{"formula": "HfPbSi4N8", "sg": "Pm", "xc": "PET-OMAD-S (machine-learned potential)", "unit cell volume (14 atoms) [Å³]": 172.0}
{"formula": "orthorhombic Ba2CaGa", "sg": "Cmcm", "xc": "GGA-PBE", "unit cell volume [Å³]": 694.9, "number of atoms in the cell": 16}
{"formula": "tetragonal AuGaTe2", "sg": "I-42d", "xc": "PET-OMat-S (machine-learned potential)", "unit cell volume [Å³]": 500.2, "number of formula units Z": 4}
{"formula": "Ba2AgAsO6", "sg": "I4/m", "xc": "HISS", "unit cell volume [Å³]": 264.8, "number of atoms in the cell": 20}